O<sub>9</sub>P<sub>2</sub>Te<sub>2</sub> (space group Cc), F on the O site, site at 0.07 0.09 0.17, multiplicity 4, Wyckoff letter a by HSE06 (remark: further charges may be stable) -> transition level above valence band (+1/0) 3.87 eV, transition level below conduction band (+1/0) 1.20 eV, transition level above valence band (0/-1) 4.00 eV, transition level below conduction band (0/-1) 1.07 eV
zinc-blende GaAs (space group F-43m), Be on Ga's site next to Si on As's site by HSE06 -> transition level above valence band (0/-1) 0.12 eV, transition level below conduction band (0/-1) 1.23 eV, transition level above valence band (-1/-2) 0.39 eV, transition level below conduction band (-1/-2) 0.96 eV
AsBi<sub>2</sub>S<sub>2</sub> (space group C2/m), Br on the S site, crystallographic site 4i, (x, y, z) = (0.47, 0, 0.76) by DD-RSH-CAM -> transition level above valence band (+1/0) 0.55 eV, transition level below conduction band (+1/0) 0.00 eV
NaLi3SiO4 (space group I41/a), Si on Li's site, site 16f at 0.03 0.09 0.56 by r2SCAN with HSE06 band edges (remark: further charges may be stable) -> transition level above valence band (+3/+1) 3.98 eV, transition level below conduction band (+3/+1) 2.49 eV
Sc2SeS2 (space group Immm), N on Se's site by HSE06 (remark: further charges may be stable) -> transition level above valence band (0/-1) 0.35 eV, transition level below conduction band (0/-1) 1.78 eV
sinoite (disilicon dinitride oxide), vacancy–H complex (V<sub>O</sub>–H<sub>i</sub>) by r2SCAN -> transition level above valence band (-1/-2) 5.70 eV
MgMoO<sub>4</sub>·H<sub>2</sub>O (space group P-1), O-site vacancy, crystallographic site 2i, (x, y, z) = (0.41, 0.03, 0.22) by DD-RSH-CAM (remark: further charges may be stable) -> transition level above valence band (+2/0) 4.76 eV, transition level below conduction band (+2/0) 3.34 eV
pyrochlore lutetium stannate, Sn-site vacancy by r2SCAN with HSE06 band edges -> transition level above valence band (-3/-4) 2.43 eV, transition level below conduction band (-3/-4) 1.99 eV